Computed values

the beta-lithium metatitanate (13-3) surface (terminated by Li2TiO3 over Li2TiO3) was studied in r2SCAN, where its surface formation energy equals 0.86 J/m².
the CaSb2Zn2 (10-11) surface (space group P-3m1) (6.8 Å thick) was studied in LDA (remark: doubtful: it includes the strain energy of another functional's geometry), where its surface formation energy equals 0.43 J/m².
the CoMo (0001) surface (space group R-3m) was studied in r2SCAN, where its surface formation energy equals 2.75 J/m².
Within r2SCAN, the Pd2Te (111) surface (space group Cmc21) is found to have a surface formation energy of 0.43 J/m².
Within r2SCAN, the Al3Au2NiSc2Zr (010) surface (space group Amm2) (18.7 Å thick) is found to have a surface formation energy of 1.74 J/m².
Within r2SCAN, the GeO5Sc2 (10-1) surface (space group C2/c) (terminated by O over ScO) is found to have a surface formation energy of 0.94 J/m².
The (0001) facet of zirconium(IV) sulfide (ZrS2) (space group R-3m) (terminated by S over Zr, S and S) was studied in r2SCAN+rVV10, where its surface formation energy equals 0.14 J/m².
the Au3Rb3Zn4 (0001) surface (space group P-3m1) was studied in LDA, where its surface formation energy equals 0.25 J/m².
The (021) surface of TiCu3 (space group Pmmn) was studied in r2SCAN, where its surface formation energy equals 1.83 J/m².
the BaH8Mg2Os (001) surface (space group P42/mmc) (terminated by half a layer of BaH2 over H) was studied in r2SCAN, where its surface formation energy equals 0.60 J/m².
The (001) surface of Sc2GeTe4 (space group C2/m) was studied in r2SCAN, where its surface formation energy equals 0.25 J/m².
The (210) surface of Mg2PtGa (space group F-43m) was studied in r2SCAN (remark: perhaps lowered by a distortion), where its surface formation energy equals 0.75 J/m².
Within r2SCAN+rVV10, the wurtzite mercuric selenide (11-20) surface (terminated by HgSe over HgSe) is found to have a surface formation energy of 0.27 J/m².
Within PBEsol, the (11-20) surface of NaLi2LaP2 (space group P-3m1) (4.3 Å film) is found to have a surface formation energy of 0.77 J/m².
Within r2SCAN, the chalcopyrite cadmium silicon arsenide (102) surface is found to have a surface formation energy of 0.65 J/m².
Within PBEsol, the C14 Al2Hf (11-21) surface (space group P63/mmc) is found to have a surface formation energy of 1.87 J/m².
The (01-18) surface of BaSr3Te2Se2 (space group R-3m) was studied in r2SCAN, where its surface formation energy equals 0.34 J/m².
Within r2SCAN, the FeGa2Mn (103) surface (space group P4/mmm) is found to have a surface formation energy of 1.42 J/m².
the CaNi4P3 (001) surface (space group P4/mmm) (non-spin-polarized) was studied in r2SCAN, where its surface formation energy equals 1.05 J/m².
Within r2SCAN, the C40 niobium disilicide (11-22) surface is found to have a surface formation energy of 2.22 J/m².
Within r2SCAN, the AlCu3Ti2 (0001) surface (space group P63/mmc) is found to have a surface formation energy of 1.88 J/m².
Within r2SCAN, the Au4O5Sb2 (001) surface (space group Pnna) is found to have a surface formation energy of 0.37 J/m².
The (111) surface of CaMgPt2P2 (space group Pmc21) was studied in r2SCAN, where its surface formation energy equals 1.11 J/m².
Within r2SCAN, the (110) surface of ScSi (space group Pnma) is found to have a surface formation energy of 1.45 J/m².
the ILa4O4Sb (11-1) surface (space group P2/m) was studied in r2SCAN+D4, where its surface formation energy equals 0.51 J/m².
the Co2SnTeZr2 (01-12) surface (space group R3m) (non-spin-polarized) was studied in r2SCAN+rVV10 (remark: may be polar), where its surface formation energy equals 1.94 J/m².
Within r2SCAN+rVV10, the (211) surface of InAsS4 (space group I-4) is found to have a surface formation energy of 0.41 J/m².
Within r2SCAN, the Sc5Si2Te (110) surface (space group I4/mcm) (terminated by half a layer of Sc2Te2 over 2 Sc) is found to have a surface formation energy of 1.31 J/m².
Within r2SCAN+rVV10, the (001) surface of K5Sr2O2 (space group P4/mmm) is found to have a surface formation energy of 0.12 J/m².
the C3SiTiW (11-20) surface (space group P3m1) (6.3 Å thick) was studied in r2SCAN+SOC (remark: doubtful: it includes the strain energy of another functional's geometry), where its surface formation energy equals 2.04 J/m².
Within r2SCAN, the (001) surface of SrPtIn (space group P213) (10.5 Å film) is found to have a surface formation energy of 0.79 J/m².
the Ir2Rh2SbSi3 (100) surface (space group P21/c) was studied in r2SCAN, where its surface formation energy equals 0.79 J/m².